formula & space group & system & theory & remark & result \\
\hline
MgMnO3 & Pnma & at 300 K & r2SCAN+U & - & lattice thermal conductivity 7.2 W/(m K); isotopically pure lattice thermal conductivity 7.3 W/(m K); lattice thermal conductivity in 100 nm grains 5.1 W/(m K); lattice thermal diffusivity 2.2 mm²/s; isochoric heat capacity 3.30 MJ/(m³ K); heat capacity weighted anharmonic linewidth percent of frequency 2.2 \\
Ti2Pt2Zn & P4/mbm, No. 127 & - & r2SCAN meta-GGA & - & absorption of a small sphere in water (400 to 700 nm) 15 μm²/μm³; absorption of a small sphere in water (700 to 1350 nm) 4.1 μm²/μm³ \\
Ba2Zn3Sb2O2 & I4/mmm & - & r2SCAN meta-GGA & - & nearest neighbours (Zn–O) 2.15 Å; nearest neighbours (Zn–Sb) 2.71 Å; nearest neighbours (Ba–O) 2.75 Å \\
Ba2ZnN2 & I4/mmm & - & r2SCAN meta-GGA & - & highest phonon frequency 755 cm-1; highest longitudinal phonon frequency at gamma 755 cm-1; mean phonon frequency 210 cm-1; Debye temperature of the mean phonon frequency 403 K; widest phonon gap 294 cm-1; zero point energy 39.1 meV/atom \\
YScAgAu & P4mm, No. 99 & - & r2SCAN meta-GGA & - & theoretical band gap 0.00 eV \\
AgBTe2 & I-42d, No. 122 & - & r2SCAN meta-GGA & - & formation energy 0.14 eV/atom \\
In12Ga4Ir2O15 & Pnn2 & - & r2SCAN meta-GGA & - & electron density of states mass 0.22 m_e; effective density of conduction states at 300 K 2.5e+18 per cm³; distance to the next conduction band 0.29 eV; hole mass 2.5 m_e; hole density of states mass 5.2 m_e; effective density of valence states at 300 K 2.9e+20 per cm³ \\
Rb2Pb(SeO4)2 & R-3m, No. 166 & (10-11) face, terminated by a half-occupied layer of Pb over Rb, from the bulk band edges & HSE06 hybrid DFT & - & surface electron affinity 1.31 eV \\
AgGe13Si17P & Pm, No. 6 & - & r2SCAN meta-GGA & - & states at the Fermi level 0.13 per eV per atom \\
Fe6Ti4O15 & P-1, No. 2 & - & r2SCAN+U & - & energy above hull 13 meV/atom; density 4.85 g/cm³ \\
ZnPtSn & F-43m, No. 216 & - & r2SCAN meta-GGA & - & density of states within about 0.2 eV of the Fermi level 0.361 states/eV per atom; mean Fermi velocity 11.48 10⁵ m/s; shear modulus (Hill average) 24.71 GPa; Young's modulus (Hill average) 69.42 GPa; elastic constant C11 145.9 GPa; elastic constant C12 108.8 GPa \\
Zr2Pd5Pt5 & C2/m, No. 12 & - & r2SCAN meta-GGA & - & mean interband ε2 from 800 to 2500 nm 46 \\
SrCF & C2/m, No. 12 & - & G0W0+BSE & - & binding energy of the lowest direct exciton 1.467 eV; energy of the lowest bright exciton 5.793 eV; refractive index at 589 nm with excitons 1.677 \\
thallium indium sulfide (TlInS2) & R-3m, No. 166 & - & G₀W₀@r2SCAN (with r2SCAN's spin-orbit coupling added) & - & theoretical excess of the least direct gap over the band gap by G0W0 with spin-orbit coupling 0.55 eV \\
La2CuZrO6 & P2_1/m, No. 11 & - & r2SCAN+U & - & formation energy -3.23 eV/atom \\
BaRh2Zn3 & P6/mmm, No. 191 & spin-orbit: if heavy & r2SCAN with the coupling to phonons & - & Sommerfeld coefficient γ in r2SCAN, with any correction for spin-orbit coupling 4.03 mJ/(mol K²) \\
B0.969In0.031P & F-43m & random alloy & r2SCAN meta-GGA & - & mean nearest neighbour distances (B–P) 1.97 Å; mean nearest neighbour distances (In–P) 2.34 Å \\
ordered Ba2Zn0.75Hg0.25O3 & P1, No. 1 & - & r2SCAN meta-GGA & - & formation energy -2.38 eV/atom \\
NaAgTc2O8 & P-3m1, No. 164 & - & r2SCAN meta-GGA & - & electron density of states mass 9.4 m_e; effective density of conduction states at 300 K 7.3e+20 per cm³; distance to the next conduction band 0.00 eV; hole mass 9.0 m_e; hole density of states mass 16 m_e; effective density of valence states at 300 K 1.6e+21 per cm³ \\
I4/mmm ZrH2(101) on Pnnm RuP2(010) & - & - & r2SCAN+rVV10 & - & shortest distance across 1.94 Å; interface dipole -1.29 eV \\
CrAlP & I4mm, No. 107 & - & r2SCAN meta-GGA & - & mean Bader charge (Cr) -0.23 e; mean Bader charge (Al) 1.80 e; mean Bader charge (P) -1.57 e \\
CaCuGe2O6 & P2_1/c, No. 14 & at 300 K & r2SCAN meta-GGA & - & frequency below which heat is carried (50%) 66 cm-1; frequency below which heat is carried (90%) 163 cm-1 \\
Dy2O2Te & I4/mmm & - & HSE06 hybrid DFT & - & undoped conductivity over relaxation time (900 K) 0.00079 ×10¹⁸ per Ω m s \\
VW7 & P4/mmm, No. 123 & - & r2SCAN meta-GGA & - & density 17.86 g/cm³; energy above competing phases -5 meV/atom; cohesive energy 7.62 eV/atom; states at Fermi level 0.36 per eV per atom \\
CaMg9Pd3 & C2/m, No. 12 & - & r2SCAN meta-GGA & - & volume 20.3 Å³/atom \\
BaNb2O6(021)/GaP(100) heterojunction & - & - & r2SCAN+rVV10 with HSE06 band edges & - & valence offset (film less substrate) -3.84 eV; conduction offset (film less substrate) -1.71 eV \\
SrAlNbO5 & C2/c, No. 15 & Sn-for-Nb substitution (Sn_Nb), 1 in 4 & PBEsol+U & - & net spin moment of the cell 0.997 μB; largest spin moment on one atom 0.120 μB \\
Cu2MoBr6 & C2/m, No. 12 & (021) face & r2SCAN+rVV10 & - & surface energy 0.27 J/m2 \\
ordered Ba2.25Ca0.75MoN4 & P2_1, No. 4 & - & r2SCAN meta-GGA & - & theoretical band gap 2.38 eV \\
BiCo2BP2O10 & P2_1/m, No. 11 & - & r2SCAN+U shifted to the HSE06 gap & - & onset of direct absorption at 1 per μm 4.98 eV; theoretical onset above band gap 0.06 eV; onset of direct absorption at 10 per μm 6.28 eV; direct absorption at 589 nm 0.00 per μm; efficiency of an ideal solar cell 0.5 μm thick by direct absorption 0.0 % \\
BiSiTe3 & P-31m, No. 162 & vacant Te site (Va_Te), in the growth that favours it most & r2SCAN+rVV10 with HSE06 band edges & further charges may be stable & formation energy with Fermi level in mid gap 1.60 eV \\
MgTi2FeIr2Ga2 & P-4m2, No. 115 & - & r2SCAN meta-GGA & - & mean Bader basin volume (Mg) 5.2 Å³; mean Bader basin volume (Ti) 9.9 Å³; mean Bader basin volume (Fe) 12.6 Å³; mean Bader basin volume (Ir) 24.6 Å³; mean Bader basin volume (Ga) 14.2 Å³ \\